We ran r2SCAN on Ti2NbSi [Cmcm] and found that its colour CIELAB (L*) is 79, its colour CIELAB (a*) is 1, its colour CIELAB (b*) is 3 and its colour CIELAB (C*) is 3.
When free carriers (electrons) in Ca2BiSbO6 [R3] is calculated with r²SCAN with spin–orbit coupling, the Seebeck coefficient at 600 K (doping 1e+18 per cm³) is -674 μV/K, the Seebeck coefficient at 600 K (doping 1e+19 per cm³) is -476 μV/K, the Seebeck coefficient at 600 K (doping 1e+20 per cm³) is -282 μV/K and the Seebeck coefficient at 600 K (doping 1e+21 per cm³) is -115 μV/K.
We ran HSE06 on FeSb3(PO4)4 [Pm] and found that its calculated least direct gap is 1.90 eV and its calculated band gap with spin-orbit coupling is 1.88 eV.
When TaNi2Rh [Amm2] is calculated with r2SCAN, the colour CIELAB (L*) is 82, the colour CIELAB (a*) is -1, the colour CIELAB (b*) is 1 and the colour CIELAB (C*) is 1.
We ran r2SCAN on La2Mg4RhCu [Amm2] and found that its electrons per atom (filled shells, La 5d) is 2.7, its band centre from the Fermi level (filled shells, La 5d) is -1.75 eV, its electrons per atom (filled shells, La 4f) is 0.2, its band centre from the Fermi level (filled shells, La 4f) is -1.39 eV, its electrons per atom (filled shells, Rh 4d) is 8.7 and its band centre from the Fermi level (filled shells, Rh 4d) is -2.28 eV.
We ran LDA+U on ordered K0.5Rb0.5UO3 [Fm-3m] (ε_[111] = +2%, uniaxial) and found that its volume is 15.8 Å³/atom.
When Ca2CuFeO3Se [P4/nmm] is calculated with r²SCAN and PBEsol+U, the electronic permittivity is 7.07, the refractive index is 2.66, the birefringence is 0.181, the reflectance below the gap is 0.206, the electronic polarisability is 18.0 Å³ per formula unit and the highest polar longitudinal frequency is 736 cm-1.
When CaAgSeF [P4/nmm] is calculated with r²SCAN shifted to the HSE06 gap, the calculated onset above band gap is 0.03 eV, the onset of direct absorption at 10 per μm is 3.41 eV, the direct absorption at 589 nm is 1.4 per μm and the efficiency of an ideal solar cell 0.5 μm thick by direct absorption is 20.3 %.